Calculated properties

| Formula | Space group | Case | Method | Lowest optical phonon frequency at Γ (imaginary shown as negative) [cm⁻¹] |
|---|---|---|---|---|
| SrTiSb | I4/mmm | +1% biaxial strain in the (110) plane, other dimensions held | PBEsol | 79.31 |